Computed values

1. Ti5Co4Ag (No. 123), +0.5% uniaxial strain parallel to [110]: PBEsol+DMFT electronic heat capacity coefficient 49.19 mJ/(mol K²)
2. InMnP (No. 129), fixed MgMnP cell: PBEsol+DMFT electronic heat capacity coefficient 18.225 mJ/(mol K²)
3. LaFe2AsN (No. 63): PBEsol+DMFT electronic heat capacity coefficient 13.280 mJ/(mol K²)
4. CoSiGe (No. 216): PBEsol+DMFT electronic heat capacity coefficient 3.474 mJ/(mol K²)
5. FeAl (No. 221): PBEsol+DMFT electronic heat capacity coefficient 11.022 mJ/(mol K²)
6. NiAu2CuIn2 (No. 156): PBEsol+DMFT electronic heat capacity coefficient 4.902 mJ/(mol K²)
7. Fe3Ni (No. 194): PBEsol+DMFT (remark: not the ground state) electronic heat capacity coefficient 105.08 mJ/(mol K²)
8. Sc3Ti2N4 (No. 166), fixed Sc3Zr2N4 cell: PBEsol+DMFT electronic heat capacity coefficient 10.368 mJ/(mol K²)
9. Sc3CoPt2 (No. 123), (001) plane strained biaxially by +1.5%: PBEsol+DMFT electronic heat capacity coefficient 17.556 mJ/(mol K²)
10. NiAl (No. 198): PBEsol+DMFT electronic heat capacity coefficient 1.776 mJ/(mol K²)
11. V2WGe2Si4 (No. 21): PBEsol+DMFT electronic heat capacity coefficient 11.169 mJ/(mol K²)
12. ScNi2Ga (No. 63): PBEsol+DMFT electronic heat capacity coefficient 6.048 mJ/(mol K²)
13. V2Pt3Pd (No. 65): PBEsol+DMFT electronic heat capacity coefficient 28.998 mJ/(mol K²)
14. NbNiB (No. 189): PBEsol+DMFT electronic heat capacity coefficient 2.028 mJ/(mol K²)
15. Sr2ZrPdO6 (No. 123), P4/mmm-type order, 33% pairs of dissimilar atoms: PBEsol+DMFT electronic heat capacity coefficient 2.07 mJ/(mol K²)
16. TaNbAsP (No. 25), (001) plane strained biaxially by -3%: PBEsol+DMFT electronic heat capacity coefficient 1.220 mJ/(mol K²)
17. V2Pd5 (No. 15): PBEsol+DMFT electronic heat capacity coefficient 39.312 mJ/(mol K²)
18. Hf2Ru (No. 164): PBEsol+DMFT electronic heat capacity coefficient 10.278 mJ/(mol K²)
19. 1T-VS2: PBEsol+DMFT electronic heat capacity coefficient 9.957 mJ/(mol K²)
20. Zr3TiO (No. 221): PBEsol+DMFT electronic heat capacity coefficient 11.145 mJ/(mol K²)
21. Ru3Ni2Cu (P4mm), on the lattice of Co3Ni2Cu: PBEsol+DMFT electronic heat capacity coefficient 18.768 mJ/(mol K²)
22. SrNi2Al3 (P6/mmm): PBEsol+DMFT electronic heat capacity coefficient 12.606 mJ/(mol K²)
23. HfTiSe2Te2 (P3m1): PBEsol+DMFT electronic heat capacity coefficient 4.194 mJ/(mol K²)
24. YNiP2 (No. 119): PBEsol+DMFT electronic heat capacity coefficient 3.236 mJ/(mol K²)